SnSb2Te4/lead iodide van der Waals heterostructure
functional: r²SCAN+rVV10
interface binding energy: 10.77 meV/Å^2
vertical distance between the layers: 3.754 Å

Ga2BeO4 (R-3)
functional: r²SCAN+rVV10
bulk modulus B_0: 161 GPa

Nb3As2Te2 (P-3m1)
functional: r²SCAN+rVV10
magnetization M: 0.00 μ_B/atom

carbon(0001) [P63/mmc]/lanthanum vanadate (011) [P21/c] interface
functional: r²SCAN+rVV10
remark: this method failed a lab check: work of separation
ideal work of separation (W_sep): 0.209 J/m2